Formula & Space group & System & Functional & Remark & Result \\
\hline
HfTiSi2O8 & I-4m2 & - & r2SCAN meta-GGA & - & vibrational free energy at 50 K 89 meV/atom; vibrational free energy at 100 K 88 meV/atom; vibrational free energy at 200 K 82 meV/atom; vibrational free energy at 298 K 70 meV/atom; vibrational free energy at 600 K 2 meV/atom; vibrational free energy at 1000 K -141 meV/atom \\
TiNbMo6 & Amm2 & - & r2SCAN meta-GGA & - & 11 component of the elastic stiffness tensor in Voigt notation 360 GPa; 12 component of the elastic stiffness tensor in Voigt notation 149 GPa; 13 component of the elastic stiffness tensor in Voigt notation 210 GPa; 22 component of the elastic stiffness tensor in Voigt notation 417 GPa; 23 component of the elastic stiffness tensor in Voigt notation 147 GPa; 33 component of the elastic stiffness tensor in Voigt notation 363 GPa \\
YNb3O9 & Pmc21 & (210) surface & r2SCAN meta-GGA & - & VBM depth below vacuum 6.69 eV \\
Cu2IrCl8 & P-1 & - & r²SCAN+rVV10 & - & calculated SOC-corrected band gap 0.00 eV \\
Sc6InAl5 & C2/m & Ga dopant on an Al site (site 3 of 3), 1-in-10 replacement & DFT (PBEsol) & - & DOS near E_F (about ±0.4 eV) 0.553 states/eV per atom \\
AgPd3Cl8 & C2/m & - & r²SCAN+rVV10 & - & electron effective mass along the b axis 0.94 m₀; m_e* along c 10 m₀ \\
KNa4Ag3F12 & Im-3 & - & r2SCAN meta-GGA & - & μ_Ag 0.37 μ_B; μ_F 0.07 μ_B \\
amorphous Fe44P25Co17Si14 & - & - & r2SCAN meta-GGA & a learned potential made the glass; this method failed its lab check & vibrational thermal conductivity κ_vib (300 K) 0.75 W/mK \\
V2AlC MAX phase & P63/mmc & - & r2SCAN meta-GGA & - & one-dimensional r.m.s. amplitude of vibration of vanadium atoms at 0 K 0.036 angstrom; one-dimensional r.m.s. amplitude of vibration of aluminum atoms at 0 K 0.049 angstrom; one-dimensional r.m.s. amplitude of vibration of carbon atoms at 0 K 0.049 angstrom \\
C16H20AuN4NaO4S6 & P-1 & - & r²SCAN+rVV10 & - & average Bader volume of Na 8.2 Å³; average Bader volume of Au 23.3 Å³; average Bader volume of C 9.7 Å³; average Bader volume of O 15.8 Å³; average Bader volume of N 16.0 Å³; average Bader volume of H 5.8 Å³ \\
Pu2H4Se & R-3m & - & r2SCAN meta-GGA & - & average Bader volume of Pu 19.3 Å³; average Bader volume of H 7.3 Å³; average Bader volume of Se 26.5 Å³ \\
CaPdPb & Pnma & - & r2SCAN meta-GGA & - & Pd 4d electron count per atom (filled states) 9.5; centre of gravity of the occupied Pd 4d states with respect to the Fermi energy -2.94 eV; Pb 6s electron count per atom (filled states) 1.7; centre of gravity of the occupied Pb 6s states with respect to the Fermi energy -8.89 eV; Pb 6p electron count per atom (filled states) 3.2; centre of gravity of the occupied Pb 6p states with respect to the Fermi energy -2.35 eV \\
AgBSe2 & C2/m & - & HSE06 hybrid DFT & - & calculated electronic band gap 1.65 eV \\
MnCoB & Ima2 & - & HSE06 hybrid DFT & - & V/N 9.8 Å3/atom \\
Sn3B3O7F & Pna21 & - & r²SCAN+SOC & - & valence-band spin splitting Δ_v 31 meV; spin-orbit-induced spin splitting in the conduction band 16 meV; k-linear conduction-band spin-splitting coefficient 0.15 eV Å \\
Mg3Hf2ZrN6 & C2/m & - & r2SCAN meta-GGA & - & calculated electronic band gap 1.52 eV \\